At the r2SCAN level, Mn2Ni3Pt2 (space group C2/m) shows an electrons per atom (filled shells, Mn 3d) of 5.5, a band centre from the Fermi level (filled shells, Mn 3d) of -3.08 eV, an electrons per atom (filled shells, Ni 3d) of 8.8, a band centre from the Fermi level (filled shells, Ni 3d) of -1.76 eV, an electrons per atom (filled shells, Pt 5d) of 9.1 and a band centre from the Fermi level (filled shells, Pt 5d) of -3.88 eV.

According to r2SCAN, Ti4Nb4Sn3 (space group I4/mmm) has a volume of 18.4 Å³ per atom.

According to r2SCAN, post-perovskite CaSnO3 has a vibrational free energy (50 K) of 64 meV/atom, a vibrational free energy (100 K) of 63 meV/atom, a vibrational free energy (200 K) of 55 meV/atom, a vibrational free energy (298 K) of 40 meV/atom, a vibrational free energy (600 K) of -44 meV/atom and a vibrational free energy (1000 K) of -211 meV/atom.

At the r²SCAN+U level, Fe10O9F11 (space group P1) shows an other spins edge below the valence band top of 0.89 eV and an other spins edge above the conduction band bottom of 0.05 eV.

According to r2SCAN, Sr2Ca2Mg3 (space group Cmmm) has an energy of formation of 0.00 eV per atom.

According to r2SCAN, Ti3TaFe (space group C2/m) has a sizes of spin moments (with spin-orbit coupling, Fe) of 1.23 μB.

At the r²SCAN+rVV10 with HSE06 band edges level, the Mg_{Ga} defect in Ga2AlSb3 (space group I-4m2) shows a transition level above valence band (0/-1) of 0.02 eV and a transition level below conduction band (0/-1) of 1.16 eV.

According to r2SCAN, Y2MgRh4Si3 (space group P-4m2) has a colour CIELAB (L*) of 77, a colour CIELAB (a*) of 3, a colour CIELAB (b*) of -2 and a colour CIELAB (C*) of 4.

According to r2SCAN, Sr2CaRuO6 (space group I4/m) has a log moment slope with log volume of 0.19 and a hydrostatic bulk modulus of 124 GPa.

At the PBEsol level, Cd2Pb4Se3S3 (space group P1) (same cell size and shape as Cd2Hg4Se3S3) shows a mean electron mass of 0.33 electron masses.

At the r²SCAN+rVV10 level, GaSe(0001) (P-6m2) covered by cubic Ar(111) shows a work of separation of 0.15 J/m², a shortest distance across of 4.04 Å and an interface dipole of -0.10 eV.

At the r2SCAN level, Sc4PdAg2Ga (space group R-3m) shows an interband ε2 (0.5 eV) of 52, an interband ε2 (0.75 eV) of 27, an interband ε2 (1 eV) of 16, an interband ε2 (1.25 eV) of 13, an interband ε2 (1.5 eV) of 10 and an interband ε2 (2 eV) of 10.

At the r²SCAN with HSE06 band edges level, a vanadium-on-magnesium substitution in MgCd3O4 (space group Pmmm) (remark: further charges may be stable; Its formation energy is below zero at every Fermi level, so either the crystal takes up this defect in bulk, or a competing phase that would limit it isn't listed) shows a transition level above valence band (+3/+2) of 0.84 eV and a transition level below conduction band (+3/+2) of 0.45 eV.

At the HSE06 level, KIrV2O8 (space group C2/m) shows a theoretical gap of one spin of 3.28 eV.

At the r²SCAN+rVV10 level, NaTl3Np2Te6 (space group C2/m) shows an electrons per atom (filled shells, Te 5s) of 1.7, a band centre from the valence band top (filled shells, Te 5s) of -10.20 eV, an electrons per atom (filled shells, Te 5p) of 4.4 and a band centre from the valence band top (filled shells, Te 5p) of -1.67 eV.

According to HSE06, Na2Hg(SO4)2 (space group C2/c) has a theoretical least direct gap of 4.72 eV, a theoretical band gap with spin-orbit coupling of 4.21 eV and a theoretical least direct gap with spin-orbit coupling of 4.71 eV.

At the r2SCAN level, TaPt2Cu2 (space group C2/m) shows a states at Fermi level with spin-orbit coupling of 0.24 per eV per atom and a cohesive energy with spin-orbit coupling of 5.56 eV/atom.

According to r2SCAN, Ca2GdTaO6 (space group Pc) has a net moment of 0.70 μB per atom.

At the r2SCAN level, Sr3Ca3GeO8 (space group C2/m) (under biaxial strain of +1.5% in the (001) plane) shows a theoretical band gap of 2.40 eV.

At the r²SCAN+rVV10 level, C26H24N2O4 (space group P-1) shows an elastic constant (C11) of 20.0 GPa, an elastic constant (C12) of 9.7 GPa, an elastic constant (C13) of 7.8 GPa, an elastic constant (C22) of 40.8 GPa, an elastic constant (C23) of 12.2 GPa and an elastic constant (C33) of 14.6 GPa.

According to r²SCAN+U shifted to the HSE06 gap, SrLaMnTaO6 (space group Pc) has a refractive index at long wavelengths of 2.05, an electronic permittivity of 4.22, a refractive index at 589 nm of 2.10, a birefringence at long wavelengths of 0.020, a birefringence at 589 nm of 0.020 and a Abbe number of 32.

According to r2SCAN, La2Pt4ZnSi3 (space group P-4m2) has a width of hyperbolic range of 0.00 eV and a mean interband ε2 from 800 to 2500 nm of 33.

At the r²SCAN+rVV10 level, amorphous Si57Y27Zr16 oxide (remark: a learned potential made the glass) shows a density of 3.65 g/cm³.

According to HSE06, CaCuPuSe3 (space group Cmcm) has a theoretical band gap of 1.45 eV.

At the HSE06 level, scheelite-type ZrSiO4 shows a mean electron mass of 3.70 electron masses.

According to r2SCAN, TaPt6Cu (space group P4/mmm) has a states at Fermi level with spin-orbit coupling of 0.76 per eV per atom and a cohesive energy with spin-orbit coupling of 5.77 eV/atom.

According to r²SCAN+rVV10, BeSiSb2 (space group I-42d) (at 600 K) has a median free path (heat carriers) of 140 nm, a median speed (heat carriers) of 2.5 km/s and a median lifetime (heat carriers) of 54 ps.

According to r²SCAN and PBEsol+U, Sr2FeCrAsO3 (space group P4/nmm) has a highest polar longitudinal frequency of 693 cm-1.

According to r²SCAN+U, Li4HfVO6 (space group C2) has a net moment of 0.00 μB per atom.

At the r2SCAN level, CaFeNiGe2 (space group I-4m2) shows a resistivity times mean free path along worst axis of 127 ×10⁻¹⁶ Ω m².

According to PBEsol, Cd5ZnS4Te2 (space group Pmm2) has a volume of 26.7 Å³ per atom.

Experiment gives Sb (R-3m) a bulk modulus of 38.7 GPa (trigonal, single crystal, 298 K, Reuss value from single-crystal elastic constants). According to optB88-vdW, rhombohedral Sb has a bulk modulus of 35 GPa.